Calculated properties

Ba2 Te4 U1 (Pbam, orthorhombic); r2SCAN+rVV10; net magnetic moment: 0.00 μB per formula unit
O1 S1 Zn2 (I-42d, tetragonal); HSE06; magnetic moment per formula unit: 0.00 μB